TiC5H5Cl3 in P21/m
functional: r2SCAN+rVV10
hole mass (at 16° from a): 1.9 m_e
hole mass (at 16° from the normal to the ab plane): 9.3 m_e
hole mass (along b): 49 m_e